First-principles data

Calculations on La substituting for Ca (LaCa) in Ca4GeP4 (space group P42/nmc, no. 137) with r²SCAN with HSE06 band edges (remark: further charges may be stable) yield a (1+/0) thermodynamic transition level above the valence band edge of 0.78 eV and a (1+/0) thermodynamic transition level below the conduction band edge of 0.03 eV.
Calculations on LaYAuSi3 (space group Fmmm) with HISS yield a density of states within about 0.4 eV of the Fermi energy of 0.262 states/eV per atom.